Calculated properties

r2SCAN meta-GGA gives monoclinic La$_2$BiO$_5$ (space group C2) an elastic tensor component C$_{11}$ of 186 GPa, an elastic tensor component C$_{12}$ of 58.5 GPa, an elastic tensor component C$_{13}$ of 56.8 GPa, an elastic tensor component C$_{22}$ of 129 GPa, an elastic tensor component C$_{23}$ of 57.1 GPa and an elastic tensor component C$_{33}$ of 197 GPa.

r2SCAN meta-GGA gives monoclinic SrRh$_2$Sb$_2$ (space group C2/m) an elastic tensor component C$_{44}$ of 16.5 GPa, an elastic tensor component C$_{55}$ of 41.9 GPa, an elastic tensor component C$_{66}$ of 44.8 GPa, an elastic tensor component C$_{15}$ of 6.4 GPa, an elastic tensor component C$_{25}$ of -2.4 GPa and an elastic tensor component C$_{35}$ of -0.7 GPa.